Calculated properties

| Crystal | Space group | System | Functional | Remark | Result |
|---|---|---|---|---|---|
| B1 Ni2 O6 V1 | Pnma | - | r²SCAN+U | - | conduction-band effective mass 14.00 m0 |
| rock-salt potassium iodide (100)/spinel zinc thioaluminate (100) junction | - | - | r²SCAN+rVV10 | - | interface separation energy 0.241 J/m^2; minimum atom–atom distance between film and substrate 3.15 Å; interface dipole potential -0.691 eV |
| lanthanum gallium garnet | Ia$\bar{3}$d | (211) facet | r²SCAN | may be polar | specific surface energy 1.46 J/m^2 |
| P2O5 | Fdd2 | Cl on O's site, site 16b at 0.08 0.31 0.02 | r²SCAN with HSE06 band edges | further charges may be stable | zero-phonon energy for hole capture at a centre of charge -1 4.55 eV; relaxation energy for hole capture in charge state -1 1.71 eV; average phonon energy for hole capture in charge state -1 66 meV; lower bound on the electron–phonon coupling strength (Huang–Rhys S) for hole capture at defect charge -1 26.0; classical barrier for nonradiative hole capture in charge state -1 1.18 eV; emission maximum assuming radiative hole capture by a center of charge -1 2.84 eV |
| Ag1 Se3 Ta1 | Cmcm | - | r²SCAN | - | interband part of Im ε(ω) at a photon energy of 3 eV 15; interband part of Im ε(ω) at a photon energy of 5 eV 12 |
| As2 Hg1 | P$\bar{3}$m1 | (0001) facet, terminated by Hg over As and, on the other side, terminated by As over As | r²SCAN+rVV10 | - | surface energy averaged over both terminations 0.19 J/m^2; cleavage energy per unit area 24.2 meV/Å^2; mean surface stress (f$_{xx}$ + f$_{yy}$)/2 (tension positive) 0.1 N/m |
| La1 Sr4 Te5 | I4/m | - | r²SCAN+rVV10 | - | formation energy -1.97 eV/atom |
| I2 La1 O2 U1 | P4mm | - | r²SCAN+rVV10 | - | electron density-of-states effective mass 1.6 m0; effective density of states at the conduction band edge at room temperature 5e+19 cm⁻³; E(next same-spin CB) − E(lowest CB) 0.14 eV; effective mass of holes 18 m0; hole density-of-states effective mass 9.0 m0; 300 K effective density of valence-band states N$_{V}$ 6.8e+20 cm⁻³ |
| Al20 Cr2 Yb1 | Fd$\bar{3}$m | - | r²SCAN | - | interband part of Im ε(ω) at a photon energy of 3 eV 22; interband part of Im ε(ω) at a photon energy of 5 eV 6.3 |
| ErPtGe2 | Immm | - | r²SCAN | - | interband part of Im ε(ω) at a photon energy of 0.5 eV 32; interband part of Im ε(ω) at a photon energy of 0.75 eV 26; interband part of Im ε(ω) at a photon energy of 1 eV 22; interband part of Im ε(ω) at a photon energy of 1.25 eV 16; interband part of Im ε(ω) at a photon energy of 1.5 eV 18; interband part of Im ε(ω) at a photon energy of 2 eV 19 |
| HfZn2 | P-3m1 | - | r²SCAN | - | electronic density of states near the Fermi level (within about 0.2 eV) 0.354 states/eV per atom; direction-averaged Drude plasma frequency 3.502 eV; basal-plane Drude plasma energy ħω_p 3.704 eV; c-axis unscreened plasma energy 3.059 eV; product of resistivity and electron mean free path, averaged over directions 21.11 10⁻¹⁶ Ω m²; ρλ figure of merit for basal-plane transport 19.12 10⁻¹⁶ Ω m² |
| strontium fluorotitanate | R$\bar{3}$m | - | r²SCAN | - | stiffness coefficient c$_{11}$ 102 GPa; stiffness coefficient c$_{12}$ 64.9 GPa; stiffness coefficient c$_{13}$ 35.6 GPa; stiffness coefficient c$_{33}$ 133 GPa; stiffness coefficient c$_{44}$ 21.8 GPa; stiffness coefficient c$_{14}$ 3.9 GPa |
| Hf$_{2}$Ni in contact with zinc oxide (000$\bar{1}$) | - | - | r²SCAN | - | interfacial energy per unit area (γ$_{int}$) -5.19 J/m^2 |
| Zr2MgTi5Ru4 | I4mm | close pair | HSE | doubtful: it includes the strain energy of another functional's geometry | pair interaction energy (negative = attractive) 0.397 eV |
| Mn1 Pd9 V2 | P4/mmm | keeping the Nb$_{2}$MnPd$_{9}$ lattice | GGA-PBEsol | - | electronic density of states near the Fermi level (within about 0.4 eV) 0.900 states/eV per atom; spin polarization near the Fermi level 46.49 %; Hill-averaged shear modulus G$_{H}$ 77.21 GPa; Hill Young's modulus E$_{H}$ 199.3 GPa; stiffness matrix element C11 229.6 GPa; stiffness matrix element C12 124.5 GPa |
| As1 Ba4 Br1 Te2 | I4/mmm | keeping the Ba$_{4}$SbTe$_{2}$Br lattice | MS-B86bl | - | theoretical direct band gap 1.359 eV |